| Crystal | Space group | Theory | Largest coupling k² of a plate's longitudinal thickness vibration [%] | Largest longitudinal piezoelectric strain coefficient d [pC/N] | Largest longitudinal piezoelectric stress coefficient e [C/m²] | Largest longitudinal piezoelectric voltage coefficient g [mV m/N] | Hydrostatic piezoelectric coefficient [pC/N] | Largest piezoelectric shear coefficient [pC/N] |
|---|---|---|---|---|---|---|---|---|
| sodium hexafluoroaluminate | R3 | r²SCAN | 17.8 | 25.4 | 0.97 | 260.1 | 10.8 | 25.1 |